Li2Sc2PaSe6 (C2/m, No. 12) was studied in HSE, where its calculated VBM–CBM gap equals 1.6 eV.
Within DD-PBE0, ordered ScAl0.25In0.75O3 (P-1, No. 2) is found to have a calculated VBM–CBM gap of 5.5 eV.
SrRhZn (P4/nmm, No. 129) was studied in r²SCAN, where its calculated VBM–CBM gap equals 0.0 eV.
MnFeSe4 (P2/m, No. 10) was studied in HSE, where its calculated VBM–CBM gap equals 0.0 eV.
Be2(NO3)3F (C2) was studied in HSE, where its calculated VBM–CBM gap equals 5.7 eV.
Cd5HgS5Te (P3m1, No. 156) (at 8 GPa) was studied in revTPSS, where its calculated VBM–CBM gap equals 0.0 eV.
CsMgTiI6 (C2) was studied in HSE, where its calculated VBM–CBM gap equals 2.4 eV.
La3LuBiSb3 (Amm2, No. 38) was studied in HSEsol, where its calculated VBM–CBM gap equals 0.0 eV.